First-principles data

CaFeO2Cl (C2/m) | r2SCAN+U | mean Bader effective charge Q_B of Ca 1.61 e | mean Bader effective charge Q_B of Fe 1.85 e | mean Bader effective charge Q_B of O -1.32 e | mean Bader effective charge Q_B of Cl -0.83 e
C16H15N3O2S (P-1) | r2SCAN+rVV10 | energy above hull (E_hull) 261 meV atom⁻¹ | atomisation energy per atom 4.97 eV/atom | crystallographic density D_x 1.45 g/cc
NASICON-type calcium titanium phosphate, holes | r2SCAN with spin–orbit coupling (remark: The holes are so heavy that they may hop rather than move in bands, which the calculation assumes) | (S²σ/τ)_max at T = 300 K 5.3 ×10¹⁰ W/(m K² s) | (S²σ/τ)_max at T = 600 K 4.5 ×10¹⁰ W/(m K² s) | (S²σ/τ)_max at T = 900 K 4.2 ×10¹⁰ W/(m K² s)
Li₃PS₄ (lithium tetrathiophosphate) (Pmn2₁) | r²SCAN | hole effective mass along [100] 1.4 mₑ | effective mass of holes in the b direction 1.8 mₑ | effective hole mass along the crystallographic c axis 2.6 mₑ
Sn₂Mg₂SSe₃ (P3m1), at the lattice parameters of Pb₂Mg₂SSe₃ | GW (G₀W₀@HSE06) | computed band gap 1.80 eV
BaNiIr₂ (R-3m) | r²SCAN | logarithmic derivative of the magnetic moment with respect to volume 1.71 | B 94.2 GPa
HgP₂ (P-3m1) | r2SCAN+rVV10 | average volume per atom 22.9 Å³ per atom
PtGeO₄ (C2/m), electrons | r2SCAN with spin–orbit coupling | maximum power factor per unit relaxation time (PF/τ) for Seebeck magnitudes ≥ 100 μV/K at 300 K 5.0 ×10¹⁰ W/(m K² s)
ScIr₆Ga₅ (Cmmm) | r²SCAN | N_3d(E_F) of Sc in states/(eV·Sc atom) 0.16 | N_5d(E_F) of Ir in states/(eV·Ir atom) 0.44 | N_4s(E_F) of Ga in states/(eV·Ga atom) 0.016 | N_4p(E_F) of Ga in states/(eV·Ga atom) 0.099
Cd3Se2S (Cc) | a model fitted to full electron-phonon transport (PBEsol, on bands fitted to HSE06's, with spin-orbit coupling) | highest direction-averaged hole power factor (PF), modeled by a fit to full matrix elements 9.8 μW/(cm K²)
YNi2Ga2 (P4/nmm) | r2SCAN+rVV10 (remark: the magnetic order is undecided) | largest atomic magnetic moment 0.33 μB | saturation magnetisation μ_0M_s 0.00 T | absolute spin polarisation at the Fermi level 0.00 % | FM stabilisation energy against the most favourable competing order -1 meV per magnetic atom
SrSc₁₂S₁₉ (P6₃/mmc), (10-11) slab | r²SCAN (remark: perhaps lowered by a distortion) | surface energy per unit area 0.70 J m-2